## Be1 N2 Sn1 (Pna2₁, no. 33)
hybrid DFT (HSE06) results
calculated minimum direct energy gap: 2.56 eV
calculated Eg^SOC: 2.56 eV
calculated smallest direct gap including spin–orbit coupling (SOC): 2.56 eV

## Ca1 Ga1 Pt2 Ti1 (I4̄m2, no. 119)
hybrid DFT (HSE06) results
volume: 19 Å³ per atom

## Al5 Ga1 P6 (Pmm2, no. 25)
DD-PBE0 results
calculated band-gap energy: 2.2 eV

## Ge6 Pd4 Y5 (Immm, no. 71)
DFT (r2SCAN) results
interband part of Im ε(ω) at a photon energy of 0.5 eV: 34
interband part of Im ε(ω) at a photon energy of 0.75 eV: 26
interband part of Im ε(ω) at a photon energy of 1 eV: 22
interband part of Im ε(ω) at a photon energy of 1.25 eV: 18
interband part of Im ε(ω) at a photon energy of 1.5 eV: 16
interband part of Im ε(ω) at a photon energy of 2 eV: 18

## Gd16Ir4In4O (F-43m)
DFT (r2SCAN) results
logarithmic volume derivative of the magnetic moment: 0.08
K: 68.7 GPa

## Mo2 Nb1 Ti2 (R3̄m, no. 166)
DFT (r2SCAN) results
G: 57.1 GPa
Young's modulus E: 155 GPa
Poisson coefficient: 0.35
crystal density: 7.69 g/cm³
K: 177 GPa
elastic anisotropy (universal index): 0.45

## Ba1 Ga2 O7 Sb2 (R32, no. 155)
hybrid DFT (HSE06) results
electronic part of the relative permittivity (εel): 3.23
index of refraction (n): 1.80
n_max − n_min: 0.119
normal-incidence reflectance below the band gap: 0.081
electronic polarisability: 22.1 Å³ per formula unit

## Cu2 Ti1 Zn1 (P4/mmm, no. 123)
DFT (r2SCAN) results
average Bader volume of Ti: 11.1 Å^3
average Bader volume of Cu: 15.0 Å^3
average Bader volume of Zn: 12.4 Å^3

## Ba2Pb2SbSe2Br (I4/mmm)
DFT (r2SCAN) results
formation energy from the elements: -1.3 eV per atom

## Ba3 Pd1 Sn3 (C2/m, no. 12)
DFT (r2SCAN) results
5p-projected electron count per Ba site in the occupied bands: 6.0
EF-referenced center of mass of the occupied Ba 5p partial DOS: -13.96 eV
4d-projected electron count per Pd site in the occupied bands: 9.5
EF-referenced center of mass of the occupied Pd 4d partial DOS: -2.65 eV
5s-projected electron count per Sn site in the occupied bands: 1.6
EF-referenced center of mass of the occupied Sn 5s partial DOS: -6.95 eV

## Ba1 Ca2 Zn4 (Immm, no. 71)
DFT (r2SCAN) results
average Bader volume of Ba: 28.8 Å^3
average Bader volume of Ca: 17.4 Å^3
average Bader volume of Zn: 31.8 Å^3

## Mg1 O6 Te1 Zr1 (P312, no. 149)
PET-MAD-S 1.6+D3(BJ) (machine-learned potential) results
remark: without LO-TO splitting
ω_max(Γ): 681 cm⁻¹

## Ca2 Ir2 Si1 (C2/c, no. 15)
DFT (r2SCAN) results
remark: metallic, and in good metals electrons carry most of the heat
Pugh's ratio B/G: 2.43
longitudinal elastic wave velocity (vl): 4.50 km/s
sound velocity vT (shear mode): 2.32 km/s
Debye sound velocity vD: 2.60 km/s
T_Debye: 284 K
theoretical minimum κL: 0.69 W/m·K

## Al8 Co1 Y2 (P4/mmm, no. 123)
DFT (r2SCAN) results
G: 76.0 GPa
Young's modulus E: 179 GPa
Poisson coefficient: 0.18
crystal density: 3.84 g/cm³
K: 92.6 GPa
elastic anisotropy (universal index): 0.01

## Fe2Co (Cmcm)
r²SCAN with spin–orbit coupling results
net spin magnetization: 2.48 T
expt.: Fe2Co (phase not stated): saturation magnetisation = 2.43 T (298 K, saturation induction, approximate composition)

## Cu2 P1 (Fm3̄m, no. 225)
DFT (r2SCAN) results
stiffness matrix element C11: 183 GPa
stiffness matrix element C12: 107 GPa
stiffness matrix element C44: 60.6 GPa